DFT-r2SCAN run on In5SnSb2AsTe (P1), +1% biaxial strain in the (001) plane finished: longest distance from Sb to its first shell of neighbours = 2.876 Å, strain normal to the (001) plane = -0.920 %